Computed values

Mg₃₁NiO₃₂ (Pm3̄m) was studied in r2SCAN+U shifted to the HSE06 gap, where its long-wavelength limit of the optical refractive index n_∞ equals 1.68, its electronic dielectric constant equals 2.83, its n at 589 nm equals 1.70, its Abbe number V_d equals 70, its direct absorption onset at α = 1 μm⁻¹ equals 6.15 eV and its calculated energy difference ΔE (absorption onset minus band gap) equals 0.44 eV.

TlHg2PuBr8 (P-1) was studied in r2SCAN+rVV10 shifted to the HSE06 gap, where its long-wavelength limit of the optical refractive index n_∞ equals 1.95, its electronic dielectric constant equals 3.81, its n at 589 nm equals 2.01, its long-wavelength birefringence equals 0.189, its birefringence at a wavelength of 589 nm equals 0.207 and its direct absorption onset at α = 1 μm⁻¹ equals 3.44 eV.

Gd₃NSe₃ (Pnma) was studied in r2SCAN shifted to the HSE06 gap, where its long-wavelength limit of the optical refractive index n_∞ equals 2.67, its electronic dielectric constant equals 7.15, its n at 589 nm equals 2.95, its long-wavelength birefringence equals 0.016, its birefringence at a wavelength of 589 nm equals 0.022 and its direct absorption onset at α = 1 μm⁻¹ equals 2.26 eV.

Within r2SCAN+rVV10 shifted to the HSE06 gap, Rb5YO4 (Pmmn) is found to have a long-wavelength limit of the optical refractive index n_∞ of 1.70, an electronic dielectric constant of 2.87, a n at 589 nm of 1.73, a long-wavelength birefringence of 0.020, a birefringence at a wavelength of 589 nm of 0.024 and an Abbe number V_d of 25.

Li4GaIrO6 (C2) was studied in r2SCAN shifted to the HSE06 gap, where its long-wavelength limit of the optical refractive index n_∞ equals 2.95, its electronic dielectric constant equals 8.72, its long-wavelength birefringence equals 1.474, its birefringence at a wavelength of 589 nm equals 2.382, its direct absorption onset at α = 1 μm⁻¹ equals 1.44 eV and its calculated energy difference ΔE (absorption onset minus band gap) equals 0.03 eV.

NaCo₂FeF₈ (Cmmm) was studied in r2SCAN+U shifted to the HSE06 gap, where its long-wavelength limit of the optical refractive index n_∞ equals 1.56, its electronic dielectric constant equals 2.42, its n at 589 nm equals 1.58, its long-wavelength birefringence equals 0.035, its birefringence at a wavelength of 589 nm equals 0.041 and its Abbe number V_d equals 23.

Within r2SCAN+rVV10 shifted to the HSE06 gap, K2ZnSn2Se6 (P4/ncc) is found to have a long-wavelength limit of the optical refractive index n_∞ of 2.37, an electronic dielectric constant of 5.60, a n at 589 nm of 2.56, a long-wavelength birefringence of 0.266, a birefringence at a wavelength of 589 nm of 0.332 and a direct absorption onset at α = 1 μm⁻¹ of 2.70 eV.

CaCuNpSe₃ (Cmcm) was studied in r2SCAN shifted to the HSE06 gap, where its long-wavelength limit of the optical refractive index n_∞ equals 2.70, its electronic dielectric constant equals 7.31, its n at 589 nm equals 2.94, its long-wavelength birefringence equals 0.229, its birefringence at a wavelength of 589 nm equals 0.231 and its direct absorption onset at α = 1 μm⁻¹ equals 1.48 eV.

Within r2SCAN+rVV10 shifted to the HSE06 gap, C₁₀H₁₈I₂O₄Sn (C2/c) is found to have a long-wavelength limit of the optical refractive index n_∞ of 1.73, an electronic dielectric constant of 2.99, a n at 589 nm of 1.76, a long-wavelength birefringence of 0.046, a birefringence at a wavelength of 589 nm of 0.050 and an Abbe number V_d of 30.

K₄WO₅ (P1̄) was studied in r2SCAN shifted to the HSE06 gap, where its long-wavelength limit of the optical refractive index n_∞ equals 1.75, its electronic dielectric constant equals 3.05, its n at 589 nm equals 1.78, its long-wavelength birefringence equals 0.060, its birefringence at a wavelength of 589 nm equals 0.070 and its Abbe number V_d equals 32.

AlPoBr (P2₁/c) was studied in r2SCAN shifted to the HSE06 gap + SOC, where its long-wavelength limit of the optical refractive index n_∞ equals 2.40, its electronic dielectric constant equals 5.77, its n at 589 nm equals 2.64, its long-wavelength birefringence equals 0.237, its birefringence at a wavelength of 589 nm equals 0.401 and its direct absorption onset at α = 1 μm⁻¹ equals 2.58 eV.

Ba₂Zn₂As₂O (C2/m) was studied in r2SCAN shifted to the HSE06 gap, where its long-wavelength limit of the optical refractive index n_∞ equals 2.87, its electronic dielectric constant equals 8.24, its n at 589 nm equals 3.34, its long-wavelength birefringence equals 0.268, its birefringence at a wavelength of 589 nm equals 0.461 and its direct absorption onset at α = 1 μm⁻¹ equals 1.94 eV.